DFT results

At the HSE06+D3 level, a 2D slab of Sb2SSe2 (double layer, interlayer rotation 180°, Se–Se eclipsed across the interface) shows a calculated electronic band gap of 0.8 eV.